Computed values

According to r2SCAN, CrPd8Au2 (C2/m, monoclinic) has a resistivity times mean free path along worst axis of 12.9 ×10⁻¹⁶ Ω m² and a spin polarisation of current of -7 %.
According to r2SCAN, Sr2ZnGa3 (Fmmm) has a resistivity times mean free path along worst axis of 33.6 ×10⁻¹⁶ Ω m².
According to r2SCAN, La2GaAl2Si (P-6m2) has a resistivity times mean free path along worst axis of 27.1 ×10⁻¹⁶ Ω m².
According to r2SCAN, ZrNbTc2 (P4/mmm, tetragonal) has a resistivity times mean free path along worst axis of 8.86 ×10⁻¹⁶ Ω m².
At the r2SCAN level, La2CoAu (Amm2, orthorhombic) shows a resistivity times mean free path along worst axis of 18.6 ×10⁻¹⁶ Ω m².
According to r2SCAN, Ca2Ir3In9 (Cmcm, orthorhombic) has a resistivity times mean free path along worst axis of 35.1 ×10⁻¹⁶ Ω m².
At the r2SCAN level, MgPd4Zn2Ge (P4/mmm) shows a resistivity times mean free path along worst axis of 10.6 ×10⁻¹⁶ Ω m².
At the r2SCAN level, Sc3RhCu2 (P-3m1) shows a resistivity times mean free path along worst axis of 12.8 ×10⁻¹⁶ Ω m².
According to r2SCAN+rVV10, K2EuP2S7 (C2, monoclinic) has a resistivity times mean free path along worst axis of 898 ×10⁻¹⁶ Ω m² and a spin polarisation of current of 56 %.
At the r2SCAN+rVV10 level, SnSb3Se6 (P21/m, monoclinic) shows a resistivity times mean free path along worst axis of 173 ×10⁻¹⁶ Ω m².
According to r2SCAN, FeNi3Zn2 (P4/mmm, tetragonal) has a resistivity times mean free path along worst axis of 15.2 ×10⁻¹⁶ Ω m².
At the r2SCAN level, Mn2Co (Pnma, orthorhombic) shows a resistivity times mean free path along worst axis of 25.0 ×10⁻¹⁶ Ω m².
According to r2SCAN, Sc2Pt3Al (R-3m, rhombohedral) has a resistivity times mean free path along worst axis of 23.8 ×10⁻¹⁶ Ω m².
According to r2SCAN, ZrAuGaAl (Pmmm, orthorhombic) has a resistivity times mean free path along worst axis of 15.8 ×10⁻¹⁶ Ω m².
At the r2SCAN level, Ti4Ru3Rh (Pmmm, orthorhombic) shows a resistivity times mean free path along worst axis of 23.6 ×10⁻¹⁶ Ω m².
According to r2SCAN, Sc4Pd5Al (P4/mmm) has a resistivity times mean free path along worst axis of 17.5 ×10⁻¹⁶ Ω m².
According to r2SCAN, Hf2PdPt (Pmn21, orthorhombic) has a resistivity times mean free path along worst axis of 19.8 ×10⁻¹⁶ Ω m².
According to r2SCAN, ScWB4 (P6/mmm, hexagonal) has a resistivity times mean free path along worst axis of 12.0 ×10⁻¹⁶ Ω m².
At the r2SCAN level, BaEuAu2 (Pmn21, orthorhombic) shows a resistivity times mean free path along worst axis of 44.8 ×10⁻¹⁶ Ω m².
According to r2SCAN, Mn2Pd8Ga (Immm, orthorhombic) has a resistivity times mean free path along worst axis of 17.8 ×10⁻¹⁶ Ω m².
At the r2SCAN level, dichromium carbide (Pbcn, orthorhombic) shows a resistivity times mean free path along worst axis of 38.6 ×10⁻¹⁶ Ω m².
According to r2SCAN, CoNi7Si8 (P-1, triclinic) has a resistivity times mean free path along worst axis of 20.2 ×10⁻¹⁶ Ω m².
According to r2SCAN, ErPtIn (P-62m, hexagonal) has a resistivity times mean free path along worst axis of 23.6 ×10⁻¹⁶ Ω m².
At the r2SCAN level, Fe3CoGa (Cm, monoclinic) shows a resistivity times mean free path along worst axis of 13.8 ×10⁻¹⁶ Ω m² and a spin polarisation of current of 86 %.
According to r2SCAN, Ni7ZnSb2As2 (I4/mmm, tetragonal) has a resistivity times mean free path along worst axis of 31.2 ×10⁻¹⁶ Ω m².
At the r2SCAN level, yttrium monoxide (Fddd, orthorhombic) shows a resistivity times mean free path along worst axis of 188 ×10⁻¹⁶ Ω m².
At the r2SCAN level, ZrBe (Cmcm, orthorhombic) shows a resistivity times mean free path along worst axis of 21.1 ×10⁻¹⁶ Ω m².
At the r2SCAN level, Y2CuGa12 (P4/nbm, tetragonal) shows a resistivity times mean free path along worst axis of 41.4 ×10⁻¹⁶ Ω m².
According to r2SCAN, TaMnGe (P-62m, hexagonal) has a resistivity times mean free path along worst axis of 26.8 ×10⁻¹⁶ Ω m² and a spin polarisation of current of -45 %.
According to r2SCAN, Y2WCrC3 (Cm) has a resistivity times mean free path along worst axis of 50.1 ×10⁻¹⁶ Ω m² and a spin polarisation of current of -15 %.
According to r2SCAN, Sc3Mg3Ag2 (Pmmm, orthorhombic) has a resistivity times mean free path along worst axis of 17.5 ×10⁻¹⁶ Ω m².
At the r2SCAN level, Mg4AgIn5 (P4/mmm, tetragonal) shows a resistivity times mean free path along worst axis of 14.0 ×10⁻¹⁶ Ω m².